Computed values

According to r2SCAN+rVV10, hexagonal Cu3Sn2Sb (P63/mmc) has a total magnetic moment per formula unit of 0.00 μB. At the DFT-PBE level, TaNbB2 (I41md) shows a total magnetic moment per formula unit of 0.00 μB. According to DFT-r2SCAN, tetragonal Fe2MnGe (P4/mmm) has a total magnetic moment per formula unit of 7.41 μB. According to r2SCAN+rVV10, vacancy-ordered double perovskite Cs2PdBr6 (Fm-3m) has a total magnetic moment per formula unit of 0.00 μB. According to DFT-r2SCAN, tetragonal Cr2Co9Ni (P4/mmm) has a total magnetic moment per formula unit of 8.3 μB. According to DFT (LDA), trigonal HfVNbS6 (P3m1) (remark: another spin order may be lower) has a total magnetic moment per formula unit of 0.91 μB. According to PBE0, chalcopyrite TlAgSe2 (I-42d) has a total magnetic moment per formula unit of 0.00 μB. At the DFT-r2SCAN level, hexagonal Os4B5 (P63/mmc) shows a total magnetic moment per formula unit of 0.00 μB. At the DFT-r2SCAN level, orthorhombic Lu2Ni2Pb (Cmmm) shows a total magnetic moment per formula unit of 0.00 μB. At the DFT-r2SCAN level, tetragonal SrCa4Si2 (P4/nmm) shows a total magnetic moment per formula unit of 0.00 μB. At the r2SCAN+rVV10 level, BaGaBi (P-3m1) shows a total magnetic moment per formula unit of 0.00 μB. At the DFT-r2SCAN level, orthorhombic Zr3IrN (Cmcm) shows a total magnetic moment per formula unit of 0.00 μB. According to DFT-r2SCAN, rhombohedral MgBe3B2N2 (R3m) has a total magnetic moment per formula unit of 0.00 μB. According to MS2, CuCrO2 (R-3m) (remark: in its own antiferromagnetic order) has a total magnetic moment per formula unit of 0.00 μB. At the DFT-PBE level, trigonal Co3B (P-3m1) (remark: another spin order may be lower) shows a total magnetic moment per formula unit of 2.98 μB. According to DFT-r2SCAN, cubic Zr3NbN4 (Pm-3m) has a total magnetic moment per formula unit of 0.00 μB. At the DFT-r2SCAN level, triclinic CuTiPS5 (P-1) shows a total magnetic moment per formula unit of 0.00 μB. According to DFT-HSE06, monoclinic MoO2 (remark: in its own antiferromagnetic order) has a total magnetic moment per formula unit of 0.00 μB. According to r2SCAN+U, CaMnO3 (Pm-3m) has a total magnetic moment per formula unit of 0.00 μB. According to DFT-PBE, Hf2GeO6 (C2) has a total magnetic moment per formula unit of 0.00 μB. According to DFT-r2SCAN, rhombohedral PbScS2 (R-3m) has a total magnetic moment per formula unit of 0.00 μB. At the DFT-r2SCAN level, orthorhombic KAu2Sn (Pnma) shows a total magnetic moment per formula unit of 0.00 μB. According to r2SCAN+rVV10, C2H8Fe2N8O7S4 (P-1) has a total magnetic moment per formula unit of 0.00 μB. According to DFT-r2SCAN, monoclinic Re4Os2Ir (P21/m) has a total magnetic moment per formula unit of 0.00 μB.